PaHg2F6 in P-31m was studied in DFT (r2SCAN), where its interband ε_2 at 3 eV equals 1.9 and its interband ε_2 at 5 eV equals 0.61.
RhCo2W in Amm2 was studied in DFT (r2SCAN), where its d_NN(W–Co) equals 2.53 Å and its d_NN(Co–Rh) equals 2.57 Å.
Within DFT (r2SCAN), ordered PtIn0.5Al0.5 in Pmmm is found to have a ratio of absorption cross-section to particle volume for a small sphere suspended in water at wavelengths of 400 to 700 nm of 17 μm²/μm³ and a ratio of absorption cross-section to particle volume for a small sphere suspended in water at wavelengths of 700 to 1350 nm of 6.1 μm²/μm³.
RuTiBa4O8 in Cmmm (-1.5% [010] uniaxial strain, lateral dimensions fixed) was studied in hybrid DFT (HSE06), where its maximum local spin moment equals 1.473 μB.
Rb2MnBr4 in Fmmm (-2% uniaxial strain along [001]) was studied in hybrid DFT (HSE06), where its maximum local spin moment equals 4.503 μB.
Within r2SCAN+rVV10, the (01-12) surface of TlLuSe2 in R-3m (ending in Se over TlLu, from the bulk band edges) is found to have a surface IP of 5.2 eV.
Within hybrid DFT (HSE06), the C24H22Na2O12P4 (010) surface in P-1 (O termination above H, H, C (out of CO) and O, from the bulk band edges) is found to have a surface IP of 7.1 eV.
Within DFT (r2SCAN), TcAuAl2 in P4/mmm is found to have a mean Bader effective charge Q_B of Tc of -1.76 e, a mean Bader effective charge Q_B of Au of -2.06 e and a mean Bader effective charge Q_B of Al of 1.91 e.
HgPo in Pnnm was studied in HSE06 with spin-orbit coupling, where its HSE06 band gap including spin–orbit coupling equals 0.00 eV, its E_inv (HSE06, negative for inverted bands) equals -0.16 eV and its topological energy gap from the HSE06 hybrid functional equals 0.00 eV.
KNa2BN2 in I4/mmm was studied in DFT (r2SCAN), where its electric field gradient V_zz at N equals -0.99 ×10²¹ V/m², its quadrupole asymmetry parameter for nitrogen equals 0.00, its absolute value of eQV_zz/h at the nitrogen nucleus equals 0.490 MHz and its highest-frequency N NQR line equals 0.368 MHz.
Within DFT (r2SCAN), ordered HgSe0.6Te0.4 in R3m (in the Cd5Se3Te2 lattice) is found to have a theoretical band gap of 0.0 eV.
Within hybrid DFT (HSE06), GaCu2Se2S in Cc is found to have a magnetization M of 0.0 μ_B/atom.
Within DFT (PBEsol), AuNiHfTi in P4mm is found to have a Debye temperature derived from elastic moduli of 310.0 K.
A Nb antisite on the Dy site in scheelite-type NbDyO4 was studied in hybrid DFT (HSE06) (remark: 4f levels left out), where its (2+/+) thermodynamic transition level above the valence band edge equals 3.32 eV, its (2+/+) thermodynamic transition level below the conduction band edge equals 2.14 eV, its (+/0) thermodynamic transition level above the valence band edge equals 4.11 eV and its (+/0) thermodynamic transition level below the conduction band edge equals 1.34 eV.
Au2AgTeSe3I in Cm was studied in rev-vdW-DF2 (remark: doubtful: it relaxed to a cell whose proportions differ from the given one's by over 8%), where its frequency of the lowest Γ-point optical mode (negative values denote imaginary frequencies) equals 16.72 cm⁻¹.
ordered SnSe0.5S1.5 in P-1 was studied in hybrid DFT (HSE06), where its theoretical E_g (direct) equals 1.70 eV, its theoretical band-gap energy (incl. SOC) equals 1.57 eV and its theoretical smallest direct gap including spin–orbit coupling (SOC) equals 1.66 eV.
Within r2SCAN+U, the VCaSrF6 (10-10) surface in P-31c (VF2 (out of CaVF2) termination above 2 F, Ca (out of CaVF2) and 2 F) is found to have an offset of the empty surface band minimum below the bulk CBM of 0.92 eV and a direction-averaged surface stress (tensile positive) of -0.4 N/m.
Within r2SCAN+rVV10, the ordered Mg0.5Zn0.5Te0.5Se0.5 (10-14) surface in R3m is found to have a specific surface energy of 0.7 J/m2.
the CdCa2As2 (130) surface in Cmc2_1 was studied in DFT (r2SCAN), where its specific surface energy equals 0.7 J/m2.
AuAg2Sn in P4/mmm was studied in hybrid DFT (HSE06), where its Debye temperature derived from elastic moduli equals 172.3 K.
Cu vacancy in delafossite CuRhO2 in R-3m (in the growth that favours it most) was studied in r2SCAN with HSE06 band edges (remark: further charges may be stable), where its energy of formation for net charge -1 with the electron chemical potential at the VBM equals 1.71 eV.
a-Ni-Fe-Hf (40 at.% Fe and 11 at.% Hf, balance Ni) was studied in DFT (r2SCAN) (remark: a learned potential made the glass), where its vibrational specific heat (harmonic, T = 100 K) equals 0.209 kJ/(kg K), its vibrational specific heat (harmonic, T = 150 K) equals 0.272 kJ/(kg K), its vibrational specific heat (harmonic, T = 200 K) equals 0.302 kJ/(kg K), its vibrational specific heat (harmonic, T = 250 K) equals 0.319 kJ/(kg K), its vibrational specific heat (harmonic, T = 300 K) equals 0.329 kJ/(kg K) and its vibrational specific heat (harmonic, T = 400 K) equals 0.339 kJ/(kg K).
SnSc2Se4 in Fd-3m was studied in r2SCAN+rVV10, where its bulk modulus equals 55 GPa.
KSb2 in C2/m was studied in r2SCAN + SOC (remark: The undoped crystal's own electrons and holes change the coefficient by 10 μV/K or more up to 10¹⁹ per cm³ at 600 K and up to 10²⁰ at 900 K, and the second set's often at heavier doping and lower temperature too. Those values, of which some even have their sign reversed, hang on the gap, and on giving electrons and holes the same relaxation time. r2SCAN usually makes a gap too narrow. HSE06 gives these bands a gap of 0.64 eV), where its thermoelectric power of the undoped crystal at room temperature equals -375 uV/K, its thermoelectric power of the undoped crystal at 600 K equals -193 uV/K and its thermoelectric power of the undoped crystal at 900 K equals -134 uV/K.
La2SbO5 in P2_1/c was studied in r2SCAN+rVV10, where its magnetization M equals 0.0 μ_B/atom.
BiBaF6 in R-3m was studied in hybrid DFT (HSE06), where its theoretical E_g (direct) equals 1.59 eV and its theoretical band-gap energy (incl. SOC) equals 1.25 eV.
Within r2SCAN+SOC, ZnAl2Ba12 in I4/m (remark: doubtful: it includes the strain energy of another functional's geometry) is found to have an E_mix (ref. Ba4Al and Ba4Zn, both I4/m) of -2.866 meV atom⁻¹.
Within r2SCAN+rVV10, tetragonal Ba2HfS4(001) on NaCl-type LiI(100) is found to have a work per unit area to separate the interface into two free surfaces of 0.393 J/m2, a minimum interfacial distance of 2.35 Å and an interfacial dipole of -1.29 eV.
CaHAt in P4/nmm was studied in r2SCAN+rVV10 shifted to the HSE06 gap, where its long-wavelength index of refraction equals 2.21, its high-frequency dielectric constant equals 4.86, its real refractive index (589 nm) equals 2.31, its optical anisotropy Δn in the long-wavelength limit equals 0.016, its 589 nm birefringence equals 0.005 and its Abbe value equals 16.
Within DFT (r2SCAN), NpLaNa2S4 in P2/m is found to have an energy above the hull (EAH) of 1 meV atom⁻¹, an atomisation energy per atom of 4.81 eV atom⁻¹, a volumetric mass density of 4.59 g/cc and a formation energy with SOC of -2.004 eV atom⁻¹.
Ca2CuZn4Ga3 in P-4m2 was studied in DFT (r2SCAN), where its d_NN(Zn–Ga) equals 2.47 Å, its d_NN(Cu–Zn) equals 2.49 Å and its d_NN(Ca–Ga) equals 3.19 Å.
Within DFT (r2SCAN), Cr2LaC2 in I4/mmm is found to have an average volume per atom of 13 A^3/atom.